First-principles data

crystal & space group & functional & result \\
\hline
MgAl2PbO6 & #146 & r²SCAN & unit cell volume (hexagonal axes) 299.8 Å³; number of formula units Z 3 \\
Sn3Si4C3 & Cm & MACE-MPA-0 (machine-learned potential) & volume of the unit cell (Z = 2) 336.0 Å³ \\
AgInS2 & Fdd2 & SevenNet-l3i5 (machine-learned potential) & volume of the conventional unit cell 809.4 Å³; number of formula units Z 8; volume per atom 25.29 Å³ \\
Sc3InGa4N8 & #1 & PET-MAD-S 1.6 (machine-learned potential) & cell volume V 207.6 Å³; number of formula units Z 1 \\